Calculated properties

According to DFT-r2SCAN, an interstitial H atom paired with the Hf vacancy in monoclinic HfO2 (remark: the host may rearrange around v_Hf(-2)) has a pair binding energy (V_Hf′′ + H_i• -> (V_Hf-H_i)′, energy cost of separating the pair) of 2.05 eV.